With DFT-r2SCAN, we obtain for Li₂Tl (space group No. 63) a net magnetization of 0.0 Bohr magnetons per atom.

With DFT-r2SCAN, we obtain for Mg₂ScO₂(BO₃) (space group No. 8) a net magnetization of 0.0 Bohr magnetons per atom.

With DFT-r2SCAN, we obtain for Li4PdZnGe2 (space group P-4m2) a net magnetization of 0.0 Bohr magnetons per atom.

With r2SCAN+rVV10, we obtain for CsTlO₂ (space group No. 122) a net magnetization of 0.0 Bohr magnetons per atom.

Calculations on Ti₄Sb₃ (space group No. 220) with DFT-PBE yield a net magnetization of 0.0 Bohr magnetons per atom.

Calculations on CsKSn₂Bi₂ (space group No. 156) with DFT-HSE06 yield a net magnetization of 0.0 Bohr magnetons per atom.

Calculations on ScCrS3 (space group Pnma) with DFT-r2SCAN yield a net magnetization of 0.0 Bohr magnetons per atom.

Calculations on inverse spinel magnesium orthostannate (space group No. 74) with DFT-r2SCAN yield a net magnetization of 0.0 Bohr magnetons per atom.

Calculations on Ca₃C₃Cl₂ (space group No. 12) with r2SCAN+rVV10 yield a net magnetization of 0.0 Bohr magnetons per atom.

With DFT-r2SCAN, we obtain for CaBe5 (space group P6/mmm) a net magnetization of 0.0 Bohr magnetons per atom.

With DFT-HSE06, we obtain for AgCa₂YS₄ (space group No. 139) a net magnetization of 0.0 Bohr magnetons per atom.

Calculations on ScTc₃C (space group No. 221) with r2SCAN+rVV10 yield a net magnetization of 0.5 Bohr magnetons per atom.

With DFT-r2SCAN, we obtain for Sc₃Ru₃BAs₂ (space group No. 189) a net magnetization of 0.0 Bohr magnetons per atom.

With DFT-PBE, we obtain for Sc2H (space group Pn-3m) a net magnetization of 0.0 Bohr magnetons per atom.

Calculations on silver aluminium telluride (AgAlTe₂) (space group No. 122) with r2SCAN+rVV10 yield a net magnetization of 0.0 Bohr magnetons per atom.

With DFT-r2SCAN, we obtain for LiPd₆ZnIn₄ (space group No. 164) a net magnetization of 0.0 Bohr magnetons per atom.

With DFT-r2SCAN, we obtain for SrAlTcO₆ (space group No. 216) a net magnetization of 0.0 Bohr magnetons per atom.

With DFT-r2SCAN, we obtain for Ba₂Cu₃Ag (space group No. 187) a net magnetization of 0.0 Bohr magnetons per atom.

Calculations on CaPbF4 (space group I41/amd) with r2SCAN+rVV10 yield a net magnetization of 0.0 Bohr magnetons per atom.

Calculations on ordered Cs₀.₆Na₀.₄H (space group No. 139) with r2SCAN+rVV10 yield a net magnetization of 0.0 Bohr magnetons per atom.

Calculations on Rb₂NaLu₃F₁₂ (space group No. 11) with DFT-r2SCAN yield a net magnetization of 0.0 Bohr magnetons per atom.

Calculations on Zn₂GaSe₃I (space group No. 1) with r2SCAN+rVV10 yield a net magnetization of 0.0 Bohr magnetons per atom.

Calculations on Ba₂Mg₁₄Al₃ (space group No. 166) with DFT-PBEsol yield a net magnetization of 0.0 Bohr magnetons per atom.

With DFT-r2SCAN, we obtain for LaPaO₄ (space group No. 166) a net magnetization of 0.0 Bohr magnetons per atom.

Calculations on SrZnSbH (space group No. 186) with DFT-HSE06 yield a net magnetization of 0.0 Bohr magnetons per atom.

With DFT-r2SCAN, we obtain for lutetium oxyiodide (LuOI) (space group No. 129) a net magnetization of 0.0 Bohr magnetons per atom.

With HSEsol, we obtain for CaHgO₂ (space group No. 166) a net magnetization of 0.0 Bohr magnetons per atom.

Calculations on NiPdGe₂ (space group No. 11) with DFT-r2SCAN yield a net magnetization of 0.0 Bohr magnetons per atom.

Calculations on Sc₂AlSi (space group No. 225) with DFT-PBE yield a net magnetization of 0.0 Bohr magnetons per atom.

Calculations on RbSrBi (space group F-43m) with DFT-r2SCAN yield a net magnetization of 0.0 Bohr magnetons per atom.

With r2SCAN+D4, we obtain for CuAlBr₂Cl₂ (space group No. 5) a net magnetization of 0.0 Bohr magnetons per atom.

With r2SCAN+rVV10, we obtain for selenium diiodide (SeI₂) (space group No. 123) a net magnetization of 0.0 Bohr magnetons per atom.